DFT results

Within r²SCAN, Sc$_{4}$MnZn$_{3}$ in P4/mmm is found to have a V$_{zz}$(Mn) of 1.47 ×10²¹ V/m², an asymmetry parameter of the electric field gradient at Mn of 0.00, a magnitude of C$_{Q}$(Mn) of 11.7 MHz and a highest NQR transition frequency for Mn of 3.51 MHz.
Cu$_{3}$TeS$_{3}$F in R3m was studied in sX-LDA, where its calculated energy gap equals 1.81 eV.
Within r²SCAN, GdRe$_{4}$Si$_{2}$ in Pnnm is found to have a single-axis rms displacement u$_{rms}$ (Gd, 0 K) of 0.031 Å, a single-axis rms displacement u$_{rms}$ (Re, 0 K) of 0.026 Å and a single-axis rms displacement u$_{rms}$ (Si, 0 K) of 0.043 Å.
NbIr$_{2}$Te$_{6}$ in C2/m was studied in r²SCAN+rVV10, where its density of states at the Fermi level equals 0.46 per eV per atom.
Be$_{2}$RuH$_{6}$ in Fm$\bar{3}$m was studied in HSE06 (remark: doubtful: it includes the strain energy of another functional's geometry), where its formation energy per atom equals 0.07 eV per atom.
ZrGaMg$_{2}$ in I4/mmm was studied in r²SCAN, where its formation energy per atom equals -0.12 eV per atom.
copper(II) orthovanadate (Cu$_{3}$V$_{2}$O$_{8}$) in P2$_{1}$/c was studied in r²SCAN+U, where its shear modulus equals 46 GPa and its Young's modulus equals 116 GPa.
Rb$_{3}$SbSe$_{4}$ in I$\bar{4}$3m was studied in LDA, where its electron band mass equals 0.56 mₑ.
Within r²SCAN+rVV10, C$_{5}$H$_{5}$NO$_{5}$S in P2$_{1}$2$_{1}$2$_{1}$ is found to have an electron band mass of 7.80 mₑ.
Ba$_{2}$Cu$_{2}$Te$_{4}$O$_{11}$Br$_{2}$ in P$\bar{1}$ was studied in r²SCAN+U, where its distance to the convex hull equals 0.0 meV atom⁻¹, its density equals 5.53 g cm⁻³ and its E$_{form}$ (SOC) equals -1.585 eV per atom.
Within r²SCAN, Hg2SiSe4 in I-4 (carriers: holes, per-atom: 0.1) is found to have a SC transition temperature (r2SCAN, hole-doped, 0.1 h⁺/atom) of 2.6 K, an anisotropic T$_{c}$ at a doping of 0.1 holes per atom (r2SCAN) of 2.8 K, an EPC constant λ at a p-type doping level of 0.1 holes/atom (r2SCAN) of 0.71 and a logarithmic average frequency of the Eliashberg function α²F(ω) from r2SCAN with 0.1 doped holes per atom of 7.2 meV.
Within r²SCAN, beta-Nb2C in P-31m is found to have a single-axis rms displacement u$_{rms}$ (Nb, 0 K) of 0.032 Å and a single-axis rms displacement u$_{rms}$ (C, 0 K) of 0.051 Å.
Within r²SCAN, Ca$_{2}$Mg(BO$_{3}$)$_{2}$ in C2/m (at a temperature of 600 K) is found to have an ω at 50% κ$_{ph}$ accumulation of 109 1/cm and an ω at 90% κ$_{ph}$ accumulation of 404 1/cm.
Au$_{8}$In$_{2}$Sn in Immm was studied in r²SCAN, where its 5s orbital population per Sn atom (occupied states) equals 1.7, its normalized first moment of the occupied Sn 5s projected density of states about E$_{F}$ equals -7.46 eV, its 5p orbital population per Sn atom (occupied states) equals 2.9 and its normalized first moment of the occupied Sn 5p projected density of states about E$_{F}$ equals -4.11 eV.
Within HSE06, a Cd-on-vanadium substitution in rutile vanadium dioxide (substituted fraction x = 1/8) (remark: doubtful: it includes the strain energy of another functional's geometry) is found to have a substitutional energy of 4.60 eV.
Ce(IO$_{3}$)$_{3}$ in P2$_{1}$/c was studied in r²SCAN, where its magnitude of the spin contribution to the cerium magnetic moment in the presence of SOC equals 0.94 μB and its net spin moment with SOC equals 0.99 μB per formula unit.
Within r²SCAN, EuScAs in I4/mmm is found to have an optical reflectivity R at 450 nm of 39 %, an optical reflectivity R at 550 nm of 31 %, an optical reflectivity R at 633 nm of 31 % and an optical reflectivity R at 650 nm of 31 %.
Within r²SCAN, PdIrGe in P4/nmm is found to have a formation energy per atom of -0.25 eV per atom.
Ac$_{2}$HfP$_{2}$N$_{6}$ in R$\bar{3}$m was studied in r²SCAN shifted to the HSE06 gap, where its direct-transition absorption onset at α = 1 × 10⁴ cm⁻¹ equals 3.70 eV, its calculated absorption onset relative to the band gap equals 0.87 eV, its direct-transition absorption onset at α = 10 × 10⁴ cm⁻¹ equals 4.29 eV, its direct optical absorption coefficient α at λ = 589 nm equals 0.00 per μm and its ideal solar cell efficiency η (thickness L = 0.5 μm, direct absorption) equals 0.5 %.
Within r²SCAN, TiCu4ZnIn2 in P4/mmm is found to have a density of states at the Fermi level of 0.30 per eV per atom.
Within vdW-DF-cx, TiPb$_{2}$S$_{3}$Se$_{3}$ in P3m1 (remark: doubtful: it includes the strain energy of another functional's geometry) is found to have a formation energy per atom of -0.42 eV per atom.
a Pm$\bar{3}$m TmIn$_{3}$(100)/P6$_{3}$mc AlN(10$\bar{1}$0) junction was studied in r²SCAN+rVV10, where its shortest interfacial contact distance equals 2.39 Å and its dipole-induced potential shift at the interface equals 0.264 eV.
Within r²SCAN+rVV10, Cs$_{4}$TlBr$_{6}$ in R$\bar{3}$ is found to have an average Bader charge of Cs of 0.84 e, an average Bader charge of Tl of 0.88 e and an average Bader charge of Br of -0.71 e.
LaPtSi in I41md (-1.5% biaxial strain in the (001) plane) was studied in HSE12, where its calculated energy gap equals 0.00 eV. As measured, unstrained LaPtSi (tI12, I41md) has a band gap of 0 eV (a metal, no gap).